{"compound": "As-Se-Ge glass (30 at.% Se and 25 at.% Ge, balance As)", "method": "r2SCAN with HSE06's shift", "remark": "a learned potential made the glass", "refractive index at 1550 nm": 3.588}
{"compound": "Sb-Te-Ge-Se glass (26 at.% Te, 10 at.% Ge and 9 at.% Se, balance Sb)", "method": "r2SCAN with HSE06's shift", "remark": "a learned potential made the glass", "refractive index at 1550 nm": 5.352}
{"compound": "Se-Si-As glass (15 at.% Si and 6 at.% As, balance Se)", "method": "r2SCAN with HSE06's shift", "remark": "a learned potential made the glass", "refractive index at 1550 nm": 2.408}
{"compound": "Te-S-Ge-Ga glass (25 at.% S, 20 at.% Ge and 12 at.% Ga, balance Te)", "method": "r2SCAN with HSE06's shift", "remark": "a learned potential made the glass", "refractive index at 1550 nm": 3.547}
{"compound": "Ge-Se-As glass (31 at.% Se and 27 at.% As, balance Ge)", "method": "r2SCAN with HSE06's shift", "remark": "a learned potential made the glass", "refractive index at 1550 nm": 4.058}
{"compound": "Se-In glass (5 at.% In, balance Se)", "method": "r2SCAN with HSE06's shift", "remark": "a learned potential made the glass", "refractive index at 1550 nm": 2.709}